Q: What does r2SCAN+rVV10 give for monoclinic Zn2Sn2Sb3N (C2)?
A: The volume is 25.4 Å³ per atom.

Task: estimate the r2SCAN+SOC result for sulvanite Cu3VS4 (remark: The undoped crystal's own electrons and holes change the coefficient by 10 μV/K or more up to 10¹⁸ per cm³ at 900 K, and the second set's often at heavier doping and lower temperature too. Those values hang on the gap, and on giving electrons and holes the same relaxation time. r2SCAN usually makes a gap too narrow. HSE06 gives these bands a gap of 2.01 eV).
Answer: undoped carriers of each sign (600 K) 4.9e+15 per cm³ and undoped carriers of each sign (900 K) 4.7e+17 per cm³

Q: What does r2SCAN, with independent particles give for Hf2Pd2Au (Cmcm)?
A: The film's extinction coefficient k at 365 nm is 1.86 and the film's refractive index n at 365 nm is 3.23.

Task: estimate the DFT (r2SCAN) result for Ho3CrB7 (Cmcm) (remark: 4f moments left out).
Answer: log moment slope with log volume 1.33 and hydrostatic bulk modulus 171 GPa

Q: What does MACE-MPA-0 (machine-learned potential) give for Sn-site Zn in cubic TiRhCoSn (F-43m) (1 of 8 replaced) (remark: not the ground state)?
A: The substitution energy is -0.19 eV.

Task: estimate the r2SCAN+rVV10 result for a (001)-oriented surface of monoclinic Ba2PdH4 (P21/m).
Answer: surface energy 0.55 J/m²

Q: What does r2SCAN+rVV10 give for CsCdAlSb2 (Cmme)?
A: The calculated least direct gap is 0.52 eV and the calculated band gap with spin-orbit coupling is 0.43 eV.

Q: What does DFT (r2SCAN) give for triclinic Y6CrSi2S14 (P1)?
A: The mean spins with what they induce (Cr) is 4 μB.